DFT results

monoclinic calcium hafnium germanide (CaHf15Ge16) in No. 8
functional: r²SCAN
net magnetic moment μ: 0.00 μB/atom

tetragonal Cl2 Cr1 Cs2 F4 in No. 139
functional: r²SCAN+U+rVV10
net magnetic moment μ: 0.22 μB/atom